| crystal | space group | theory | DOS near E_F (about ±0.2 eV) [states/eV per atom] | average band velocity magnitude at E_F [10⁵ m/s] |
|---|---|---|---|---|
| TiTaNb2 | No. 99 | LDA (VWN) | 1.634 | 3.834 |